Q: What does PBE give for Cr3Si-type Mo3Al?
A: The net magnetic moment is 0.00 μB per atom.

Q: What does PBEsol give for LiAl in Fd-3m (on the lattice of LiZn)?
A: The elastic Debye temperature is 665.8 K.

Q: What does PET-OMat-S (machine-learned potential) give for hexagonal ScAuAl in P63mc?
A: The elastic constant C44 is 42.22 GPa, the Poisson's ratio (Hill average) is 0.288, the longitudinal speed of sound in a polycrystal is 4.360 km/s, the transverse speed of sound in a polycrystal is 2.378 km/s and the elastic Debye temperature is 298.3 K.

Task: estimate the r²SCAN result for rhombohedral PdAuSn3Bi3 in R3m.
Answer: net magnetic moment 0.00 μB per atom